Be2 Hg1 Te3 (Imm2, orthorhombic) by r2SCAN → rigidity modulus 29 GPa, Young's modulus 74 GPa
Ca1 Cu1 (P2_1/m, monoclinic) by r2SCAN → copper 3d occupation number per atom 9.9, barycentre of the filled part of the Cu 3d band referenced to the Fermi energy -3.04 eV
WZ aluminum arsenide, point defect Al_i by r²SCAN with HSE06 band edges (remark: further charges may be stable) → number of unpaired electrons per defect of charge +2 1, number of unpaired electrons per defect of charge +1 0.00
VO2 (vanadium dioxide) (P1, triclinic) by r²SCAN+U and HSE06 (remark: signs depend on the cell's orientation) → e11 component of the piezoelectric stress tensor -0.99 C m⁻², e12 component of the piezoelectric stress tensor -1.57 C m⁻², e13 component of the piezoelectric stress tensor -0.30 C m⁻², e14 component of the piezoelectric stress tensor 0.76 C m⁻², e15 component of the piezoelectric stress tensor 0.27 C m⁻², e16 component of the piezoelectric stress tensor 0.04 C m⁻²
Be1 Cs2 Ge1 Se4 (Fddd, orthorhombic) by r²SCAN+rVV10 → effective mass of electrons 1.20 m0
CaTeO4 (calcium tellurate) (Pbcn, orthorhombic), p-type transport by HSE06 with spin–orbit coupling → S (300 K, doping 1e+18 cm⁻³) 702 uV/K, S (300 K, doping 1e+19 cm⁻³) 504 uV/K, S (300 K, doping 1e+20 cm⁻³) 308 uV/K, S (300 K, doping 1e+21 cm⁻³) 134 uV/K
Ac2 Mg1 Mn1 O6 (Fm-3m, cubic) by r²SCAN+U → NN Mn–O separation 1.90 Å, NN Mg–O separation 2.03 Å, NN Ac–O separation 2.78 Å
Ag2 Ga2 S1 Se3 (C2, monoclinic), p-type transport by r²SCAN with spin–orbit coupling (remark: The undoped crystal's own electrons and holes change the coefficient by 10 μV/K or more up to 10¹⁸ per cm³ at 900 K, and the second set's often at heavier doping and lower temperature too. Those values hang on the gap, and on giving electrons and holes the same relaxation time. r2SCAN usually makes a gap too narrow. HSE06 gives these bands a gap of 1.61 eV) → S (300 K, doping 1e+18 cm⁻³) 469 uV/K, S (300 K, doping 1e+19 cm⁻³) 281 uV/K, S (300 K, doping 1e+20 cm⁻³) 144 uV/K, S (300 K, doping 1e+21 cm⁻³) 78 uV/K
SrCd2Sb2 (P-3m1) by r²SCAN+rVV10 → electron DOS effective mass 0.36 m0, effective density of states at the conduction band edge at 300 K 5.4e+18 cm^-3, energy offset of the second conduction band from the first 0.67 eV, m_h 0.29 m0, m*_DOS,h 0.55 m0, N_v at 300 K 1e+19 cm^-3
Ba1 O8 V3 (P2_1/m, monoclinic) by PBEsol (remark: doubtful) → maximum local spin moment 0.739 Bohr magnetons
Tl3AgMn2Se6 (C2/m) by r2SCAN → thallium 6s occupation number per atom 1.8, barycentre of the filled part of the Tl 6s band referenced to the Fermi energy -4.94 eV, thallium 6p occupation number per atom 1.1, silver 4d occupation number per atom 9.7, barycentre of the filled part of the Ag 4d band referenced to the Fermi energy -3.81 eV, manganese 3d occupation number per atom 5.3
Li1 Pb2 Se4 Y1 (P2/m, monoclinic) by r²SCAN+rVV10 shifted to the HSE06 gap → calculated absorption edge offset above E_g 0.82 eV, E_onset (direct absorption, α = 10/μm) 2.81 eV, absorption coefficient at 589 nm from direct transitions 0.35 per μm, theoretical maximum power conversion efficiency of a 0.5 μm thick solar cell from direct absorption 12.8 %